DFT results

Formula, Symmetry, Method, Result
PdRhGe2, Pmc21, r2SCAN meta-GGA, stiffness coefficient c11 160 GPa; stiffness coefficient c12 129 GPa; stiffness coefficient c13 147 GPa; stiffness coefficient c22 229 GPa; stiffness coefficient c23 106 GPa; stiffness coefficient c33 264 GPa
La4Si3, I-43d, r2SCAN meta-GGA, stiffness coefficient c11 102 GPa; stiffness coefficient c12 26.5 GPa; stiffness coefficient c44 27.0 GPa
LaYAl, P-6m2, r2SCAN meta-GGA, stiffness coefficient c11 90.3 GPa; stiffness coefficient c12 41.5 GPa; stiffness coefficient c13 22.3 GPa; stiffness coefficient c33 75.2 GPa; stiffness coefficient c44 33.5 GPa
BaZnVF7, P21/c, r²SCAN+U, stiffness coefficient c11 89.2 GPa; stiffness coefficient c12 53.2 GPa; stiffness coefficient c13 46.9 GPa; stiffness coefficient c22 106 GPa; stiffness coefficient c23 45.0 GPa; stiffness coefficient c33 117 GPa
PbCs4O3, P21, r²SCAN+rVV10, stiffness coefficient c44 0.0 GPa; stiffness coefficient c55 10.1 GPa; stiffness coefficient c66 5.7 GPa; stiffness coefficient c15 1.0 GPa; stiffness coefficient c25 -2.4 GPa; stiffness coefficient c35 -1.1 GPa
Ta4NbRh, Cmmm, r2SCAN meta-GGA, stiffness coefficient c44 86.4 GPa; stiffness coefficient c55 103 GPa; stiffness coefficient c66 91.4 GPa
InCuNiTi, F-43m, r2SCAN meta-GGA, stiffness coefficient c11 185 GPa; stiffness coefficient c12 133 GPa; stiffness coefficient c44 82.5 GPa
B2 OsTi, -, r2SCAN meta-GGA, stiffness coefficient c11 504 GPa; stiffness coefficient c12 145 GPa; stiffness coefficient c44 128 GPa
Ag2CuPO4, P1, r2SCAN meta-GGA, stiffness coefficient c44 35.3 GPa; stiffness coefficient c55 31.0 GPa; stiffness coefficient c66 23.3 GPa; stiffness coefficient c14 -16.3 GPa; stiffness coefficient c15 -3.8 GPa; stiffness coefficient c16 -8.7 GPa
W4Nb, C2/m, r2SCAN meta-GGA, stiffness coefficient c44 141 GPa; stiffness coefficient c55 148 GPa; stiffness coefficient c66 137 GPa; stiffness coefficient c15 10.7 GPa; stiffness coefficient c25 -19.6 GPa; stiffness coefficient c35 7.2 GPa
C7H13N3, P-1, r²SCAN+rVV10, stiffness coefficient c11 20.6 GPa; stiffness coefficient c12 4.6 GPa; stiffness coefficient c13 10.5 GPa; stiffness coefficient c22 28.2 GPa; stiffness coefficient c23 5.0 GPa; stiffness coefficient c33 17.5 GPa
AuMgSc2, P4/mmm, r2SCAN meta-GGA, stiffness coefficient c11 160 GPa; stiffness coefficient c12 16.6 GPa; stiffness coefficient c13 63.3 GPa; stiffness coefficient c33 131 GPa; stiffness coefficient c44 71.2 GPa; stiffness coefficient c66 36.6 GPa